Calculated properties

PBEsol gives hexagonal AgAuIn2O4 (space group P-6m2, No. 187) a unit cell volume (Z = 1) of 117.1 Å³.
PBEsol predicts that RuIrNi2Al4 (space group Pmm2) has a unit cell volume of 100.6 Å³ and a number of formula units Z of 1.
r2SCAN+rVV10 predicts that orthorhombic Rb2Pd3S4 (space group Fddd, No. 70) has a volume of the unit cell (72 atoms) of 1731 Å³ and a volume per atom of 24.04 Å³.
HSE06 gives UCo4Sn (space group F-43m) a volume of the unit cell of 321.7 Å³ and a number of formula units Z of 4.
r²SCAN predicts that rhombohedral SrY3(BO3)4 (space group R32, No. 155) has a cell volume (hexagonal axes) of 775.8 Å³, a number of formula units Z of 3 and a volume per atom of 12.93 Å³.
r²SCAN predicts that tetragonal MgRh2Ga (space group P4/mmm, No. 123) has a unit cell volume of 56.20 Å³ and a number of formula units Z of 1.
r²SCAN gives orthorhombic WBeB (space group Cmcm, No. 63) a unit-cell volume of 124.2 Å³ and a number of atoms in the cell of 12.
r2SCAN+U gives cubic SrFe2O4 (space group F-43m, No. 216) a cell volume (28 atoms) of 586.3 Å³.
r2SCAN+D4 predicts that monoclinic Sb3GaS4Te2 (space group Cm, No. 8) has a volume of the unit cell of 528.0 Å³ and a number of formula units Z of 2.
PBE gives tetragonal Cs2Ba2Cl3Br3 (space group P-4m2, No. 115) a volume of the conventional unit cell (10 atoms) of 467.6 Å³ and a volume per atom of 46.76 Å³.
r²SCAN gives Zr2Pt3Si (space group R-3m) a conventional cell volume (hexagonal axes, Z = 3) of 300.6 Å³.
HSE06+D3 predicts that rhombohedral hafnium disulfide (space group R-3m, No. 166) has a cell volume V (hexagonal axes) of 208.7 Å³ and a number of atoms in the cell of 9.
r2SCAN+rVV10 gives triclinic IrP2O5 (space group P1, No. 1) a unit cell volume of 871.9 Å³ and a number of formula units Z of 9.
r2SCAN+rVV10 predicts that Rb6OTe2 (space group P-3m1) has a volume of the conventional unit cell (9 atoms) of 325.1 Å³.
r2SCAN+rVV10 predicts that monoclinic La4AsTe2S (space group P2/m, No. 10) has a unit cell volume of 243.4 Å³, a number of atoms in the cell of 8 and a volume per atom of 30.43 Å³.
LDA predicts that demicheleite-(Cl) (bismuth sulfochloride) has a volume of the unit cell (12 atoms) of 289.5 Å³.
r²SCAN gives Cu6AlGe (space group Pmm2) a cell volume V (8 atoms) of 97.68 Å³ and a volume per atom of 12.21 Å³.
MACE-MPA-0 (machine-learned potential) predicts that triclinic ZnCdAlGa3O8 (space group P-1, No. 2) has a unit cell volume of 154.9 Å³ and a number of formula units Z of 1.
SG4 gives tetragonal ZnHg4Se2Te3 (space group I-4m2, No. 119) a unit cell volume (20 atoms) of 618.7 Å³ and a volume per atom of 30.93 Å³.
PBE gives rhombohedral Y2Cu3Be14 (space group R3m, No. 160) a unit cell volume (hexagonal axes, 57 atoms) of 616.2 Å³.
PBE gives rhombohedral sodium niobate (space group R3m, No. 160) a unit cell volume (hexagonal axes) of 191.4 Å³, a number of atoms in the cell of 15 and a volume per atom of 12.76 Å³.
AM05 gives rhombohedral SrSiP (space group R3, No. 146) a unit cell volume (hexagonal axes) of 823.0 Å³ and a number of atoms in the cell of 36.
PBEsol gives monoclinic Na11Zr8Ti2S24 (space group C2/m, No. 12) a unit cell volume of 1886 Å³ and a number of atoms in the cell of 90.
PBE gives MgSn4Se3Te2 (space group Cm) a unit cell volume of 578.8 Å³, a number of formula units Z of 2 and a volume per atom of 28.94 Å³.